Computed values

Q: What does DFT-r2SCAN give for Ni9RhPt2 in #123?
A: The plasma frequency is 5.87 eV, the rms Fermi velocity is 3.60 ×10⁵ m/s, the resistivity times mean free path is 7.03 ×10⁻¹⁶ Ω m², the lowest plasma frequency is 5.73 eV, the highest plasma frequency is 5.94 eV and the resistivity times mean free path along best axis is 6.57 ×10⁻¹⁶ Ω m².

Q: What does DFT-r2SCAN give for Ti2PtSi2 in #12?
A: The plasma frequency is 2.46 eV, the rms Fermi velocity is 2.45 ×10⁵ m/s, the resistivity times mean free path is 21.8 ×10⁻¹⁶ Ω m², the lowest plasma frequency is 2.24 eV, the highest plasma frequency is 2.64 eV and the resistivity times mean free path along best axis is 19.1 ×10⁻¹⁶ Ω m².

Q: What does DFT-r2SCAN give for BaSrZn4 in Immm?
A: The plasma frequency is 4.34 eV, the rms Fermi velocity is 5.21 ×10⁵ m/s, the resistivity times mean free path is 15.6 ×10⁻¹⁶ Ω m², the lowest plasma frequency is 3.40 eV, the highest plasma frequency is 5.11 eV and the resistivity times mean free path along best axis is 12.1 ×10⁻¹⁶ Ω m².

Q: What does DFT-r2SCAN give for Y2ZnGa3 in #156?
A: The plasma frequency is 4.14 eV, the rms Fermi velocity is 5.34 ×10⁵ m/s, the resistivity times mean free path is 16.3 ×10⁻¹⁶ Ω m², the lowest plasma frequency is 4.07 eV, the highest plasma frequency is 4.18 eV and the resistivity times mean free path along best axis is 16.0 ×10⁻¹⁶ Ω m².

Task: estimate the DFT-r2SCAN result for Ca2Ir3Ga5 in #72.
Answer: plasma frequency 2.50 eV, rms Fermi velocity 2.96 ×10⁵ m/s, resistivity times mean free path 25.8 ×10⁻¹⁶ Ω m², lowest plasma frequency 2.32 eV, highest plasma frequency 2.75 eV and resistivity times mean free path along best axis 21.1 ×10⁻¹⁶ Ω m²

Q: What does DFT-r2SCAN give for Ni13Ir3 in #38?
A: The plasma frequency is 3.83 eV, the rms Fermi velocity is 2.36 ×10⁵ m/s, the resistivity times mean free path is 9.55 ×10⁻¹⁶ Ω m², the lowest plasma frequency is 3.55 eV, the highest plasma frequency is 4.13 eV and the resistivity times mean free path along best axis is 8.51 ×10⁻¹⁶ Ω m².

Q: What does r2SCAN+rVV10 give for AuSb3S in #11?
A: The plasma frequency is 2.34 eV, the rms Fermi velocity is 5.59 ×10⁵ m/s, the resistivity times mean free path is 54.3 ×10⁻¹⁶ Ω m², the lowest plasma frequency is 1.34 eV, the highest plasma frequency is 3.12 eV and the resistivity times mean free path along best axis is 32.3 ×10⁻¹⁶ Ω m².

Q: What does DFT-r2SCAN give for TiV5C6 in C2/m?
A: The plasma frequency is 4.71 eV, the rms Fermi velocity is 3.86 ×10⁵ m/s, the resistivity times mean free path is 9.01 ×10⁻¹⁶ Ω m², the lowest plasma frequency is 4.16 eV, the highest plasma frequency is 5.04 eV and the resistivity times mean free path along best axis is 7.86 ×10⁻¹⁶ Ω m².

Q: What does DFT-r2SCAN give for V6Mn2Al in #12?
A: The plasma frequency is 2.93 eV, the rms Fermi velocity is 2.23 ×10⁵ m/s, the resistivity times mean free path is 13.7 ×10⁻¹⁶ Ω m², the lowest plasma frequency is 1.68 eV, the highest plasma frequency is 4.33 eV and the resistivity times mean free path along best axis is 6.55 ×10⁻¹⁶ Ω m².

Q: What does DFT-r2SCAN give for V5Sb4 in I4/m?
A: The plasma frequency is 2.17 eV, the rms Fermi velocity is 3.51 ×10⁵ m/s, the resistivity times mean free path is 39.4 ×10⁻¹⁶ Ω m², the lowest plasma frequency is 0.90 eV, the highest plasma frequency is 3.54 eV and the resistivity times mean free path along best axis is 15.4 ×10⁻¹⁶ Ω m².

Q: What does r2SCAN+rVV10 give for K2UPuS4 in #10?
A: The plasma frequency is 0.72 eV, the rms Fermi velocity is 1.21 ×10⁵ m/s, the lowest plasma frequency is 0.09 eV and the highest plasma frequency is 1.11 eV.

Q: What does DFT-r2SCAN give for Sr2Mg12In7 in #147?
A: The plasma frequency is 3.38 eV, the rms Fermi velocity is 4.82 ×10⁵ m/s, the resistivity times mean free path is 22.8 ×10⁻¹⁶ Ω m², the lowest plasma frequency is 2.81 eV, the highest plasma frequency is 4.31 eV and the resistivity times mean free path along best axis is 15.7 ×10⁻¹⁶ Ω m².